We ran SevenNet-0 (machine-learned potential) on Nb4ZnAlC2 (space group P-6m2) and found that its frequency of the lowest Γ-point optical mode (negative values denote imaginary frequencies) is 51.18 cm^-1.
When FeGeOSe (space group Pca21) is calculated with r2SCAN+rVV10, the ΔHf is -0.68 eV atom⁻¹.
When Zr2WGe2Si4 (space group C222) (lattice parameters set to Ta2WGe2Si4 values) is calculated with GGA-PBEsol, the λep is 0.223 and the electron mean free path at room temperature is 16.57 nm.
We ran r²SCAN on Ho3CuSnS7 (space group P6_3) and found that its single-crystal elastic constant C11 is 119 GPa, its single-crystal elastic constant C12 is 43.7 GPa, its single-crystal elastic constant C13 is 49.2 GPa, its single-crystal elastic constant C33 is 85.0 GPa and its single-crystal elastic constant C44 is 31.7 GPa.
When VSb2 (space group I4/mcm) (biaxial ε∥ = -1%, (110) plane) is calculated with GGA-PBEsol, the frequency of the lowest Γ-point optical mode (negative values denote imaginary frequencies) is 109.8 cm^-1.
When LiYTi2O6 (space group R3) (uniaxial ε_[11-20] = +1%, ε⊥ = 0) is calculated with GGA-PBEsol (remark: doubtful), the electron band mass is 2.42 m_e.
We ran r²SCAN on CoNi2Zn3 (space group Cmmm) and found that its single-crystal elastic constant C44 is 119 GPa, its single-crystal elastic constant C55 is 123 GPa and its single-crystal elastic constant C66 is 74.5 GPa.
We ran r²SCAN on ordered MgSe0.5S0.5 (space group I-42d) and found that its mean Bader atomic volume of magnesium is 6.6 Å3, its mean Bader atomic volume of selenium is 44.5 Å3 and its mean Bader atomic volume of sulfur is 40.0 Å3.
We ran r2SCAN+rVV10 on KAg2NbSe4 (space group Ama2) (remark: has imaginary modes) and found that its most negative phonon frequency is -25 cm^-1, its phonon cutoff frequency is 321 cm^-1 and its highest LO phonon frequency at Γ is 321 cm^-1.
When CoRuN2 (space group I-42d) is calculated with r2SCAN, with independent particles, the 193 nm k value of the film is 1.66 and the film RI at 193 nm is 1.26.
When AlTe (space group C2/m) is calculated with r2SCAN+rVV10, the theoretical direct gap Eg^dir is 1.95 eV and the theoretical band gap in the presence of spin-orbit coupling is 1.73 eV.
When Sr5Ga6O14 (space group P2_1/c) is calculated with r2SCAN+rVV10, the net spin moment is 0.00 μ_B/atom.
We ran r2SCAN+U on FeGaRuO6 (space group P-31c) (at T = 300 K) (remark: metallic, and in good metals electrons carry most of the heat; the lattice part leaves out scattering by electrons, so may be too high) and found that its phonon thermal conductivity (κph) is 5.2 W/m·K, its lattice thermal conductivity κl in the absence of isotopic disorder is 5.2 W/m·K, its phonon thermal conductivity for a grain size of 100 nm is 3.7 W/m·K, its phonon thermal diffusivity Dph is 1.7 mm²/s, its volumetric heat capacity at constant volume is 3.07 MJ/(m³ K) and its heat-capacity-weighted anharmonic linewidth (% of frequency) is 2.4.
We ran r²SCAN on YNi5Sb3 (space group Cmcm) and found that its g(EF) is 0.57 per eV per atom.
We ran r²SCAN on RbKNpO4 (space group I4mm) and found that its theoretical direct gap Eg^dir is 1.66 eV and its theoretical band gap in the presence of spin-orbit coupling is 1.13 eV.
We ran r2SCAN + SOC on FrCaAsO4 (space group P2_1/m) and found that its spin splitting of the valence band is 0.00 meV, its α (VB spin splitting) is 0.00 eV Å, its spin splitting of the conduction band is 0.00 meV and its linear spin-splitting coefficient of the conduction band is 0.00 eV Å.
We ran r2SCAN+rVV10 on high-temperature GeS2 (at T = 300 K) and found that its median group velocity of heat-carrying phonons along the direction of lowest thermal conductivity is 1.2 km/s and its median phonon lifetime (heat-carrying modes, minimum-κ direction) is 20 ps.
We ran r2SCAN+U on gamma-MnO2 (space group C2/m) and found that its effective hole mass along a direction tilted 20° from the normal to the b–c plane is 1.9 m_e, its hole effective mass along [010] is 3.7 m_e and its hole effective mass mh* at 20° from [001] is 5.4 m_e.
When BaCaBiBr (space group R-3m) (lattice parameters set to BaCaSbBr values) is calculated with r²SCAN, the single-crystal elastic constant C13 is 22.89 GPa, the single-crystal elastic constant C33 is 42.16 GPa, the single-crystal elastic constant C44 is 19.81 GPa, the VRH Poisson's ratio is 0.309, the longitudinal sound velocity vl (polycrystalline) is 3.175 km/s and the transverse elastic wave velocity in the polycrystal is 1.671 km/s.
We ran LDA on Sc2Si (space group Cmcm) and found that its theoretical band-gap energy is 0.00 eV.
We ran r²SCAN on CsPb2F7 (space group Cmmm) and found that its mean Bader atomic volume of cesium is 36.8 Å3, its mean Bader atomic volume of lead is 16.1 Å3 and its mean Bader atomic volume of fluorine is 16.5 Å3.
When MgCuAl3 (space group P21/m) is calculated with r²SCAN, the bulk resistivity times mean free path along the axis where the product is largest is 15.1 ×10⁻¹⁶ Ω m².
We ran r2SCAN + SOC on Rb3PaSe4 (space group Cmmm) and found that its spin splitting of the valence band is 0.00 meV, its α (VB spin splitting) is 0.00 eV Å, its spin splitting of the conduction band is 0.00 meV and its linear spin-splitting coefficient of the conduction band is 0.00 eV Å.
We ran GGA-PBEsol on Hf3Te2Se (space group R32) and found that its G_VRH is 68.28 GPa, its aggregate Young's modulus Y (VRH) is 172.1 GPa, its single-crystal elastic constant C11 is 167.9 GPa, its single-crystal elastic constant C12 is 72.84 GPa, its single-crystal elastic constant C13 is 100.3 GPa and its single-crystal elastic constant C33 is 216.3 GPa.